Simulation summary

crystal	space group	method	result
Mg2SiS4	Pmn2_1, #31	r2SCAN	conventional cell volume (Z = 2) 326.8 Å³
PdGa2O3	R-3m, #166	r2SCAN	volume of the conventional unit cell (hexagonal axes) 437.0 Å³; number of atoms in the cell 36
LiRh2Ge	Fm-3m	PBEsol	conventional cell volume (Z = 4) 198.7 Å³; volume per atom 12.42 Å³
Bi2Se2S	Pnma, #62	r2SCAN+rVV10	cell volume V 550.6 Å³; number of atoms in the cell 20; volume per atom 27.53 Å³
CuAu-I GaAlAs2	-	CHGNet 0.3.0 (machine-learned potential)	unit cell volume 94.77 Å³; number of formula units Z 1
TiNbCo4Al2	Pmm2, #25	PBEsol	unit-cell volume 100.3 Å³; number of formula units Z 1
Ir2AgCuAl6	P3m1, #156	PBEsol	unit cell volume 157.4 Å³; number of atoms in the cell 10
Cs2IBr3F2	I4mm	PBEsol	conventional cell volume 543.9 Å³; number of atoms in the cell 16
Pb2Si3Ge5	C2, #5	PET-MAD-S 1.6 (machine-learned potential)	unit-cell volume 499.6 Å³; number of formula units Z 2; volume per atom 24.98 Å³
LuYO3	P6_3/mmc, #194	r2SCAN	volume of the unit cell (10 atoms) 146.3 Å³
B2 HfIr	Pm-3m	PBEsol	unit cell volume (2 atoms) 34.26 Å³
Ta2TiC3	I4/mmm, #139	PBEsol	unit-cell volume 127.9 Å³; number of atoms in the cell 12